Computed values

Q: What does r²SCAN+rVV10 give for rubidium chromium uranium sulfide (Rb2CrU2S6) (C2/m)?
A: The unit cell volume is 616.2 Å³, the number of atoms in the cell is 22 and the volume per atom is 28.01 Å³.

Task: estimate the DFT-r2SCAN result for Pb3MgSe4 (R-3m).
Answer: unit cell volume (hexagonal axes) 653.2 Å³ and number of atoms in the cell 24

Task: estimate the DFT-r2SCAN result for Ag8Al3 (C2/m).
Answer: unit cell volume (22 atoms) 364.6 Å³

Q: What does DFT-r2SCAN give for Ni2SiP (Pbca)?
A: The unit cell volume (Z = 8) is 392.6 Å³.

Q: What does r²SCAN+rVV10 give for copper vanadium chloride (Cu2V3Cl8) (R-3m)?
A: The unit cell volume (hexagonal axes) is 793.7 Å³, the number of formula units Z is 3 and the volume per atom is 20.35 Å³.

Q: What does DFT-r2SCAN give for HfMn3CuZn intermetallic (R3m)?
A: The unit cell volume (hexagonal axes) is 232.8 Å³ and the number of formula units Z is 3.

Q: What does SevenNet-0 (machine-learned potential) give for alpha-zirconium (P63/mmc)?
A: The unit cell volume is 46.95 Å³ and the number of atoms in the cell is 2.

Task: estimate the r²SCAN+rVV10 result for Si2S3 (P-31m).
Answer: unit cell volume (Z = 2) 228.5 Å³ and volume per atom 22.85 Å³

Task: estimate the PET-OMAD-S (machine-learned potential) result for yttrium palladium indium silicide (Y2PdInSi4) (P4/mmm).
Answer: unit cell volume (8 atoms) 145.2 Å³

Task: estimate the rev-vdW-DF2 result for SnGeS2 (P21/m).
Answer: unit cell volume 180.1 Å³ and number of atoms in the cell 8

Q: What does PET-OMat-S+D3(BJ) (machine-learned potential) give for InAlSe3 (R32)?
A: The unit cell volume (hexagonal axes) is 688.8 Å³, the number of formula units Z is 6 and the volume per atom is 22.96 Å³.

Task: estimate the DFT-PBEsol result for PdCu2Sn2 intermetallic (P-6m2).
Answer: unit cell volume (Z = 1) 88.40 Å³

Q: What does DFT-PBEsol give for AgBC4P4 (P-43m)?
A: The unit cell volume is 267.2 Å³, the number of atoms in the cell is 10 and the volume per atom is 26.72 Å³.

Q: What does DFT (LDA) give for RhPdAs (P4/nmm)?
A: The unit cell volume is 89.48 Å³ and the number of atoms in the cell is 6.

Task: estimate the r²SCAN+rVV10 result for magnesium mercury tin phosphide (MgHgSn2P4) (I-4).
Answer: unit cell volume 399.0 Å³ and number of formula units Z 2

Q: What does rev-vdW-DF2 give for inverse perovskite Sc3InC?
A: The unit cell volume (Z = 1) is 92.86 Å³.

Task: estimate the DFT-r2SCAN result for ruthenium osmium phosphide (RuOs3P8) (P2/m).
Answer: unit cell volume 176.9 Å³, number of formula units Z 1 and volume per atom 14.74 Å³

Task: estimate the DFT-r2SCAN result for MnNi12Cu3 intermetallic (P4/mmm).
Answer: unit cell volume (16 atoms) 173.0 Å³

Task: estimate the vdW-DF-cx result for titanium molybdenum carbide (Ti2Mo2C3) (I4/mmm).
Answer: unit cell volume (14 atoms) 158.7 Å³

Q: What does DFT-PBEsol give for CsRbThSrS4 (P2/m)?
A: The unit cell volume (Z = 1) is 243.5 Å³ and the volume per atom is 30.44 Å³.

Task: estimate the optB86b-vdW result for cubic trivanadium silicide.
Answer: unit cell volume 102.2 Å³ and number of formula units Z 2

Q: What does DFT-PBE give for MnFe intermetallic (P4/mmm) (remark: doubtful)?
A: The unit cell volume is 20.94 Å³ and the number of atoms in the cell is 2.

Q: What does DFT-r2SCAN give for Ba3LaAg4 intermetallic (P4/mmm)?
A: The unit cell volume is 258.0 Å³ and the number of formula units Z is 1.

Task: estimate the SevenNet-l3i5 (machine-learned potential) result for L11 NiCu.
Answer: unit cell volume (hexagonal axes) 67.20 Å³, number of formula units Z 3 and volume per atom 11.20 Å³